Computed values

Mn$_{2}$AlSi$_{2}$ (P-3m1, trigonal) | r2SCAN meta-GGA (remark: not the ground state) | magnetic moment per formula unit: 4.58 μB
BaAc$_{7}$Sb$_{5}$Te$_{2}$Se (P4/mmm, tetragonal) | r²SCAN+rVV10 | magnetic moment per formula unit: 0.00 μB
NbVO3(OH) (Cc) | r²SCAN+rVV10 | magnetic moment per formula unit: 3.00 μB
Ta$_{3}$W$_{5}$Pt (P4/nmm, tetragonal) | r2SCAN meta-GGA | magnetic moment per formula unit: 0.00 μB
PuCo3 (R-3m) | rVV10 (remark: doubtful; another spin order may be lower) | magnetic moment per formula unit: 1.64 μB
Ni3Ga2Al (P1) | r2SCAN meta-GGA | magnetic moment per formula unit: 0.00 μB
Ga2SiTe (P-4m2) | HSE06 hybrid DFT | magnetic moment per formula unit: 0.00 μB
benitoite-type BaTiGe$_{3}$O$_{9}$ | r2SCAN meta-GGA | magnetic moment per formula unit: 0.00 μB
SiTe$_{2}$ (P-3m1, trigonal) | vdW-DF-cx | magnetic moment per formula unit: 0.00 μB
Cs$_{6}$Cd$_{6}$Te$_{11}$ (Pbam, orthorhombic) | r²SCAN+rVV10 | magnetic moment per formula unit: 0.00 μB
Co4AgFe (Pmm2) | OFR2 (remark: another spin order may be lower) | magnetic moment per formula unit: 9.49 μB
La2(CN2)3 (R-3c) | r2SCAN meta-GGA | magnetic moment per formula unit: 0.00 μB
GdAl2 (Fd-3m) | PBE0 | magnetic moment per formula unit: 7.39 μB
Sc$_{3}$AlC$_{4}$ (Immm, orthorhombic) | DFT (PBEsol) | magnetic moment per formula unit: 0.00 μB
Rb$_{2}$K$_{2}$V$_{5}$O$_{12}$ (P-3m1, trigonal) | r2SCAN meta-GGA (remark: another spin order may be lower) | magnetic moment per formula unit: 5.00 μB
Li$_{5}$CuN$_{2}$ (Pmmm, orthorhombic) | HSE06 hybrid DFT | magnetic moment per formula unit: 0.00 μB
VMo (Fd-3m, cubic) | r2SCAN meta-GGA | magnetic moment per formula unit: 0.00 μB
pyrochlore Eu$_{2}$Ir$_{2}$O$_{7}$ | r2SCAN meta-GGA | magnetic moment per formula unit: 12.91 μB
FeAl10Mo9O30 (P1) | r²SCAN+U | magnetic moment per formula unit: 0.00 μB
Zn$_{11}$VO$_{12}$ (R3, rhombohedral) | r2SCAN meta-GGA (remark: the magnetic order is undecided) | magnetic moment per formula unit: 2.07 μB
HfZrVNi (P4mm, tetragonal) | DFT-LDA | magnetic moment per formula unit: 0.00 μB
Hf$_{3}$Se$_{4}$ (I4$_{1}$32, cubic) | r²SCAN+rVV10 | magnetic moment per formula unit: 0.00 μB
Zn2Si15P2S (P-4m2) | HSE06 hybrid DFT | magnetic moment per formula unit: 0.00 μB
In$_{2}$Ta$_{3}$Se$_{6}$ (P-6m2, hexagonal) | r²SCAN+rVV10 | magnetic moment per formula unit: 0.00 μB
Ge$_{3}$Te$_{2}$Se (Cm, monoclinic) | r²SCAN+D4 | magnetic moment per formula unit: 0.00 μB
Zr$_{8}$CrCo$_{15}$ (R-3m, rhombohedral) | r2SCAN meta-GGA | magnetic moment per formula unit: 17.21 μB
NiIr2 (P-3m1) | LDA (VWN) | magnetic moment per formula unit: 0.00 μB
TiMnSi2 (Pmn21) | DFT (PBEsol) (remark: another spin order may be lower) | magnetic moment per formula unit: 0.91 μB
NaCuMnSe$_{2}$ (Cm, monoclinic) | vdW-DF-C09 | magnetic moment per formula unit: 0.00 μB
Sr$_{2}$CoMnO$_{5}$ (P4/mmm, tetragonal) | HSE06 hybrid DFT | magnetic moment per formula unit: 6.00 μB
Fe6GeSi (P4/mmm) | DFT (PBE) | magnetic moment per formula unit: 12.78 μB
FeTe (Fm-3m, cubic) | AM05 (remark: not the ground state) | magnetic moment per formula unit: 2.87 μB